First-principles data

Compound	Space group	Method	Result
NiFe2Ti3	No. 123	r2SCAN+rVV10	conventional cell volume (Z = 1) 76.74 Å³; volume per atom 12.79 Å³
Zn3MgSeTe3	No. 156	DFT-r2SCAN	conventional cell volume 226.2 Å³; number of formula units Z 1
Hf2FeSi2	Immm	DFT-r2SCAN	conventional cell volume (Z = 2) 156.7 Å³
Pt3Sc2Lu	No. 65	DFT-r2SCAN	conventional cell volume (12 atoms) 220.8 Å³
Ni5Co4Fe2Mn	No. 47	DFT-PBEsol	conventional cell volume 126.7 Å³; number of atoms in the cell 12
Lu3ScHf2C4	C2	DFT-PBEsol	conventional cell volume 318.7 Å³; number of atoms in the cell 20
MoNa3O4Cl	No. 129	DFT-r2SCAN	conventional cell volume 294.8 Å³; number of atoms in the cell 18
Zr2TiHfO2	No. 6	DFT-HSE06	conventional cell volume 88.70 Å³; number of formula units Z 1; volume per atom 14.78 Å³
WPbO4	No. 63	DFT-r2SCAN	conventional cell volume (Z = 4) 333.9 Å³; volume per atom 13.91 Å³
wurtzite GaN	No. 186	DFT-PBEsol	conventional cell volume (4 atoms) 45.49 Å³; volume per atom 11.37 Å³
TiP-type ZrAs	-	DFT-r2SCAN	conventional cell volume 163.9 Å³; number of formula units Z 4
tetragonal BiOBr	-	r2SCAN+D3(BJ)	conventional cell volume 125.9 Å³; number of formula units Z 2; volume per atom 20.98 Å³
Sn2ZnSr2OS6	No. 113	DFT-r2SCAN	conventional cell volume (Z = 2) 599.3 Å³
Mn(VO)2(PO4)2·4H2O	No. 87	r2SCAN+U	conventional cell volume 530.8 Å³; number of atoms in the cell 54
Cu2As	Fm-3m	GAM	conventional cell volume (12 atoms) 195.8 Å³
Ca2ZnP2O8	No. 12	DFT-r2SCAN	conventional cell volume 336.4 Å³; number of formula units Z 2
ScYN2	P4mm	DFT-r2SCAN	conventional cell volume 157.6 Å³; number of atoms in the cell 12; volume per atom 13.13 Å³
GaInPAs	No. 160	GFN1-xTB (tight binding)	conventional cell volume (hexagonal axes, 12 atoms) 293.1 Å³
CoNb3Sb	No. 11	PET-OMat-S (machine-learned potential)	conventional cell volume 180.2 Å³; number of atoms in the cell 10
MgPtIn	F-43m	PET-OMat-S (machine-learned potential)	conventional cell volume 260.1 Å³; number of formula units Z 4
Zr2LuN2	No. 71	DFT-r2SCAN	conventional cell volume (10 atoms) 153.0 Å³; volume per atom 15.30 Å³
RhIr2	P-3m1	r2SCAN+rVV10	conventional cell volume 41.74 Å³; number of atoms in the cell 3
Sr4GeTeI2	No. 10	PET-OMAD-S (machine-learned potential)	conventional cell volume (Z = 1) 297.0 Å³
Na2Al2Po3Te	Fmm2	MS1	conventional cell volume (Z = 4) 986.5 Å³